DFT results

Q: What does r2SCAN meta-GGA give for orthorhombic SnPtSe (space group Pca21)?
A: The theoretical band gap is 0.4 eV.

Task: estimate the HSE06 hybrid DFT result for rhombohedral GaZnF6 (space group R-3).
Answer: theoretical band gap 1.1 eV